Ti$_4$CP$_3$ (P-3m1) by r²SCAN => volume of the conventional unit cell (8 atoms) 111.9 Å³
Li$_3$Cd (Fm-3m) by GGA-PBEsol => volume of the conventional unit cell 283.9 Å³, number of formula units Z 4
WPt$_3$S$_8$ (P-3m1) by LDA (remark: doubtful: it relaxed to a cell whose proportions differ from the given one's by over 8%) => volume of the conventional unit cell (Z = 1) 205.8 Å³
Cs2AgF3 (C2/c) by r²SCAN => volume of the conventional unit cell (Z = 4) 589.4 Å³
AuNiSn$_4$ (I-4m2) by GGA-PBEsol => volume of the conventional unit cell 263.8 Å³, number of formula units Z 2
NaPr$_3$Te$_4$ (Pm-3m) by r2SCAN+rVV10 => volume of the conventional unit cell 259.6 Å³, number of atoms in the cell 8, volume per atom 32.45 Å³
ordered CdS$_{0.4}$Se$_{0.6}$ (Imm2) by r²SCAN => volume of the conventional unit cell (20 atoms) 549.3 Å³, volume per atom 27.46 Å³
TaOI$_2$Cl (C2/m) by r2SCAN+rVV10 => volume of the conventional unit cell 577.2 Å³, number of atoms in the cell 20, volume per atom 28.86 Å³
Sr$_5$Ir$_4$As$_4$Cl$_2$F$_4$ (I4/mmm) by r2SCAN+rVV10 => volume of the conventional unit cell (Z = 2) 715.5 Å³, volume per atom 18.83 Å³
chalcopyrite AgAlTe$_2$ by B3LYP => volume of the conventional unit cell (Z = 4) 518.7 Å³
Zn$_2$Al (I4/mmm) by r²SCAN => volume of the conventional unit cell (Z = 6) 268.7 Å³, volume per atom 14.93 Å³
Nb$_2$CN (Pm) by CHGNet 0.3.0 (machine-learned potential) => volume of the conventional unit cell 180.4 Å³, number of formula units Z 4, volume per atom 11.28 Å³
Li3CoTa2O8 (C2/m) by r2SCAN+rVV10 => volume of the conventional unit cell 290.6 Å³, number of formula units Z 2
PtGe$_2$ (Pnnm) by rev-vdW-DF2 => volume of the conventional unit cell (6 atoms) 110.9 Å³
La$_2$As (I4/mmm) by MACE-MPA-0 (machine-learned potential) => volume of the conventional unit cell 343.6 Å³, number of formula units Z 4
Ga$_2$AlNAs$_2$ (Cm) by r²SCAN => volume of the conventional unit cell 218.6 Å³, number of atoms in the cell 12
Pt$_2$Zn (C2/m) by r²SCAN => volume of the conventional unit cell (Z = 4) 175.8 Å³, volume per atom 14.65 Å³
CaAgBi (P4/nmm) by GGA-PBEsol => volume of the conventional unit cell 155.6 Å³, number of formula units Z 2, volume per atom 25.94 Å³
ZnBe$_4$S$_5$ (P2$_1$) by r²SCAN => volume of the conventional unit cell 616.4 Å³, number of formula units Z 4
SrZnSi (P6$_3$/mmc) by r²SCAN => volume of the conventional unit cell (6 atoms) 142.7 Å³
Hf$_5$NbN$_6$ (C2/m) by GGA-PBEsol => volume of the conventional unit cell 270.5 Å³, number of atoms in the cell 24, volume per atom 11.27 Å³
MgZrPd2 (Cmcm) by SevenNet-l3i5 (machine-learned potential) => volume of the conventional unit cell 292.1 Å³, number of formula units Z 4
GeSiN$_2$O (P2$_1$) by SevenNet-0+D3(BJ) (machine-learned potential) => volume of the conventional unit cell (10 atoms) 128.4 Å³, volume per atom 12.84 Å³
Fe$_3$Si (Pm-3m) by GGA-PBEsol => volume of the conventional unit cell 44.30 Å³, number of formula units Z 1
Zn$_2$PbSiAs$_4$ (Fmm2) by r²SCAN => volume of the conventional unit cell 763.6 Å³, number of formula units Z 4, volume per atom 23.86 Å³
rhombohedral perovskite CsGeBr$_3$ by vdW-DF-cx => volume of the conventional unit cell (hexagonal axes) 512.6 Å³, number of formula units Z 3, volume per atom 34.17 Å³
IrNiSi$_2$ (Pmc2$_1$) by rev-vdW-DF2 => volume of the conventional unit cell 106.4 Å³, number of atoms in the cell 8, volume per atom 13.30 Å³
TiAl$_2$ (Pmmn) by GGA-PBEsol => volume of the conventional unit cell (6 atoms) 97.55 Å³
ZrCoSi (P4/nmm) by SevenNet-0 (machine-learned potential) => volume of the conventional unit cell 89.86 Å³, number of atoms in the cell 6
Pr$_2$RuIrSi$_2$ (P-4m2) by r²SCAN => volume of the conventional unit cell 124.9 Å³, number of formula units Z 1
HfNI (R-3m) by SevenNet-0+D3(BJ) (machine-learned potential) => volume of the conventional unit cell (hexagonal axes, Z = 6) 363.6 Å³
ZrFeSi (Pnma) by r²SCAN => volume of the conventional unit cell 184.8 Å³, number of formula units Z 4